First-principles data

* rhombohedral cesium barium bromide CsBaBr3 in R-3c: PBEsol conventional cell volume (hexagonal axes) 1339 Å³, number of atoms in the cell 30, volume per atom 44.63 Å³
* tetragonal CrPt intermetallic in P4/mmm: PBEsol conventional cell volume (Z = 6) 160.4 Å³
* monoclinic dysprosium magnesium titanium oxide Dy2MgTiO6 in Pm: r²SCAN conventional cell volume 127.9 Å³, number of formula units Z 1
* L12 AlTi3: LDA conventional cell volume 62.02 Å³, number of formula units Z 1, volume per atom 15.51 Å³
* orthorhombic TiV intermetallic in Imma: HSE06 conventional cell volume (Z = 4) 120.9 Å³, volume per atom 15.12 Å³
* Ga5N2As3 in C2: PET-OMat-S (machine-learned potential) conventional cell volume (Z = 2) 360.1 Å³, volume per atom 18.01 Å³
* La2Pd4Ga3Si in P-4m2: HSE06 conventional cell volume (10 atoms) 193.6 Å³
* orthorhombic cesium gold calcium telluride CsAuCaTe2 in Cmme: MACE-MPA-0 (machine-learned potential) conventional cell volume 828.7 Å³, number of formula units Z 4
* trigonal LaSiBr in P-3m1: r2SCAN+rVV10 conventional cell volume 165.1 Å³, number of atoms in the cell 6, volume per atom 27.52 Å³
* Cs2Li4Te3 in I4/mmm: r²SCAN conventional cell volume 561.1 Å³, number of formula units Z 2
* orthorhombic iridium boride IrB in Cmcm: r²SCAN conventional cell volume (8 atoms) 92.00 Å³
* trigonal Hg2AsO3 in P-31m: r2SCAN+rVV10 conventional cell volume (12 atoms) 265.6 Å³
* w-BN in P63mc: PBE conventional cell volume (4 atoms) 23.87 Å³
* monoclinic NaRbGe2H6 in Pm: r²SCAN conventional cell volume 174.0 Å³, number of atoms in the cell 10, volume per atom 17.40 Å³
* monoclinic aluminum telluride Al3Te4 in C2/m: rev-vdW-DF2 conventional cell volume 378.1 Å³, number of formula units Z 2
* triclinic potassium silver fluoride K5Ag3F12 in P-1: r²SCAN conventional cell volume 337.8 Å³, number of formula units Z 1
* α-Li3N: PBEsol conventional cell volume 43.42 Å³, number of formula units Z 1, volume per atom 10.86 Å³
* monoclinic C5H5CuIN3O2 in P2_1/c: r2SCAN+rVV10 conventional cell volume 809.2 Å³, number of atoms in the cell 68
* tetragonal NiTl6 intermetallic in P4/mmm: r²SCAN conventional cell volume 187.3 Å³, number of formula units Z 1
* cubic indium selenide In3Se4 in Fd-3m: r²SCAN conventional cell volume 1552 Å³, number of formula units Z 8
* Ruddlesden-Popper Ba2PbO4 in I4/mmm: PET-OMAD-S+D3(BJ) (machine-learned potential) conventional cell volume 241.1 Å³, number of atoms in the cell 14, volume per atom 17.22 Å³
* orthorhombic indium iodide InI in Cmcm: MACE-MPA-0 (machine-learned potential) conventional cell volume (Z = 4) 320.4 Å³, volume per atom 40.05 Å³
* Mg5Se4Te in I-4m2: PBEsol conventional cell volume 549.7 Å³, number of formula units Z 2, volume per atom 27.48 Å³
* triclinic C5H6AgClN4O6 in P-1: r2SCAN+rVV10 conventional cell volume 478.4 Å³, number of atoms in the cell 46
* FeB-type TiSi in Pnma: r²SCAN conventional cell volume 117.9 Å³, number of atoms in the cell 8, volume per atom 14.74 Å³
* orthorhombic ZnCaAsH in Cmc2_1: PET-OMat-S (machine-learned potential) conventional cell volume (Z = 4) 291.5 Å³, volume per atom 18.22 Å³
* NaNiMoF6 in R3: r2SCAN+U conventional cell volume (hexagonal axes) 362.9 Å³, number of atoms in the cell 27
* monoclinic Sr4ZnCdBi4 intermetallic in Cm: PBEsol conventional cell volume 669.3 Å³, number of formula units Z 2, volume per atom 33.46 Å³
* rhombohedral CaPtZnGa intermetallic in R3m: PBE conventional cell volume (hexagonal axes) 254.4 Å³, number of formula units Z 3, volume per atom 21.20 Å³
* trigonal calcium zinc arsenide CaZn2As2 in P-3m1: r2SCAN+rVV10 conventional cell volume 102.7 Å³, number of formula units Z 1
* WMo in R-3m: r²SCAN conventional cell volume (hexagonal axes, 6 atoms) 97.63 Å³
* monoclinic Bi3SbTe2 in C2/c: r²SCAN (remark: doubtful: it relaxed to a cell whose proportions differ from the given one's by over 8%) conventional cell volume (24 atoms) 798.6 Å³, volume per atom 33.27 Å³